{"compound": "Al4ThPr2", "space_group": "Immm", "method": "r²SCAN", "unit cell volume (14 atoms) [Å³]": 369.3}
{"compound": "Pd3V4", "space_group": "P6/mmm", "method": "r²SCAN+rVV10", "unit cell volume (Z = 1) [Å³]": 99.50, "volume per atom [Å³]": 14.21}
{"compound": "HgSbP", "space_group": "P3m1", "method": "r²SCAN+rVV10", "unit cell volume (Z = 1) [Å³]": 72.03, "volume per atom [Å³]": 24.01}
{"compound": "Ti3Ge", "space_group": "I-4", "method": "r²SCAN+rVV10", "unit cell volume [Å³]": 530.6, "number of atoms in the cell": 32}
{"compound": "Ti2V2C3", "space_group": "R3m", "method": "GGA-PBEsol", "unit cell volume (hexagonal axes, Z = 3) [Å³]": 217.9, "volume per atom [Å³]": 10.38}
{"compound": "RhTi2Zr", "space_group": "P4/mmm", "method": "r²SCAN", "unit cell volume [Å³]": 68.80, "number of atoms in the cell": 4, "volume per atom [Å³]": 17.20}
{"compound": "CdHf2", "space_group": "I4/mmm", "method": "GGA-PBEsol", "unit cell volume [Å³]": 125.5, "number of formula units Z": 2}
{"compound": "RbSn2BrCl4", "space_group": "I4/mcm", "method": "r²SCAN+rVV10", "unit cell volume (32 atoms) [Å³]": 947.5}
{"compound": "Co3Li6I14", "space_group": "P-1", "method": "r²SCAN+rVV10", "unit cell volume (Z = 1) [Å³]": 827.1}
{"compound": "In2AgLiS4", "space_group": "I-4", "method": "HSE12s", "unit cell volume [Å³]": 380.3, "number of atoms in the cell": 16}
{"compound": "SrHfO3", "space_group": "Pnma", "method": "vdW-DF-cx", "unit cell volume (Z = 4) [Å³]": 271.4, "volume per atom [Å³]": 13.57}
{"compound": "Si3GeC4", "space_group": "P-43m", "method": "LDA", "unit cell volume [Å³]": 84.57, "number of atoms in the cell": 8}
{"compound": "Ta4Si3P", "space_group": "R-3m", "method": "r²SCAN", "unit cell volume (hexagonal axes) [Å³]": 400.7, "number of atoms in the cell": 24}
{"compound": "Chevrel-phase Mo6BaS8", "method": "GGA-PBEsol", "unit cell volume (hexagonal axes, 45 atoms) [Å³]": 846.0}
{"compound": "IrCu2Al", "space_group": "F-43m", "method": "r²SCAN", "unit cell volume (Z = 4) [Å³]": 204.0, "volume per atom [Å³]": 12.75}
{"compound": "La7GeP5", "space_group": "Cmcm", "method": "r²SCAN+rVV10", "unit cell volume (Z = 4) [Å³]": 1505, "volume per atom [Å³]": 28.95}
{"compound": "Ba3Hf5O13", "space_group": "Pmma", "method": "r²SCAN", "unit cell volume (Z = 2) [Å³]": 600.6}
{"compound": "SnSi2O6", "space_group": "C2", "method": "LDA", "unit cell volume (18 atoms) [Å³]": 241.6}
{"compound": "Ba2YInTe5", "space_group": "Cmc21", "method": "LAK", "unit cell volume [Å³]": 1413, "number of atoms in the cell": 36}
{"compound": "LiMgBN2", "space_group": "I-4m2", "method": "SevenNet-0 (machine-learned potential)", "unit cell volume (Z = 2) [Å³]": 129.2}
{"compound": "Sn4Pb2S3Se3", "space_group": "P2/m", "method": "PET-OMat-S (machine-learned potential)", "unit cell volume [Å³]": 324.9, "number of formula units Z": 1}
{"compound": "Zn2SeTe", "space_group": "R3m", "method": "GGA-PBEsol", "unit cell volume (hexagonal axes) [Å³]": 301.3, "number of formula units Z": 3, "volume per atom [Å³]": 25.11}
{"compound": "Au3Sc", "space_group": "Pmmn", "method": "r²SCAN", "unit cell volume (Z = 2) [Å³]": 144.0}
{"compound": "Mo6SbS8", "space_group": "R-3", "method": "GFN1-xTB (tight binding)", "unit cell volume (hexagonal axes) [Å³]": 830.5, "number of formula units Z": 3, "volume per atom [Å³]": 18.45}